DFT results

1. carbon dioxide [No. 136]: PBEsol+D3(BJ) unit cell volume (Z = 2) 86.01 Å³
2. Ag$_8$BiRh$_7$S$_{16}$ [No. 8]: r2SCANh unit cell volume (64 atoms) 1281 Å³
3. LaYMg$_5$Cd [No. 123]: PBEsol unit-cell volume 192.2 Å³, number of formula units Z 1
4. Sr$_3$CaH$_4$Br$_4$ [No. 99]: r2SCAN+rVV10 volume of the conventional unit cell (12 atoms) 247.8 Å³
5. TaAl2 [P4/mmm]: PBEsol cell volume 62.60 Å³, number of atoms in the cell 3
6. Ca3Ni7SiGe [R3m]: PBEsol unit cell volume (hexagonal axes, 36 atoms) 523.7 Å³
7. CoVO(PO4) [C2/c]: r2SCAN+rVV10 cell volume (32 atoms) 347.8 Å³
8. Y4GaPS2 [P2/m]: PET-OMat-S (machine-learned potential) cell volume V 182.0 Å³, number of formula units Z 1
9. ordered Ga$_{0.5}$Al$_{1.5}$O$_3$ [No. 146]: PBEsol unit cell volume (hexagonal axes, 30 atoms) 265.3 Å³
10. Co$_2$NiSi$_6$ [No. 164]: GFN1-xTB (tight binding) unit cell volume 125.9 Å³, number of atoms in the cell 9, volume per atom 13.99 Å³
11. Pt$_5$InP [No. 123]: PBE unit cell volume (Z = 1) 113.0 Å³
12. rhombohedral KNbO3 [R3m]: WC cell volume (hexagonal axes, 15 atoms) 192.8 Å³
13. YNb$_2$O$_3$ [No. 2]: r2SCAN volume of the conventional unit cell (Z = 4) 330.0 Å³, volume per atom 13.75 Å³
14. Cs$_2$SnBrCl$_3$I$_2$ [No. 38]: PET-OMat-S (machine-learned potential) unit cell volume (36 atoms) 1483 Å³
15. SrAgSF [No. 129]: r2SCAN unit-cell volume (8 atoms) 150.6 Å³
16. ordered Zr$_{0.5}$Hf$_{0.5}$O$_2$ [No. 119]: MACE-MPA-0 (machine-learned potential) unit cell volume 175.6 Å³, number of atoms in the cell 12, volume per atom 14.63 Å³
17. ordered Si$_{0.375}$Ge$_{0.625}$ [No. 8]: PET-OMat-S (machine-learned potential) cell volume (16 atoms) 358.3 Å³
18. MgZnS2 [Cm]: PBEsol conventional cell volume 667.3 Å³, number of formula units Z 8
19. lead metastannate [No. 148]: PBEsol cell volume V (hexagonal axes, 30 atoms) 500.0 Å³
20. ordered Si$_{0.5}$Ge$_{0.5}$ [No. 194]: PET-OMat-S (machine-learned potential) volume of the conventional unit cell 73.68 Å³, number of atoms in the cell 4
21. MgZrCo [No. 63]: EAM (force field) (remark: doubtful: it relaxed to a cell whose proportions differ from the given one's by over 8%) unit cell volume (Z = 4) 214.9 Å³, volume per atom 17.91 Å³
22. ScSbSe2Te [R3m]: PBE+D3(BJ) unit cell volume (hexagonal axes) 398.6 Å³, number of formula units Z 3
23. Sc2PCl2 [P-3m1]: r2SCAN unit-cell volume 110.1 Å³, number of formula units Z 1
24. Sc$_2$AlN$_3$ [No. 123]: PBEsol unit cell volume (12 atoms) 124.1 Å³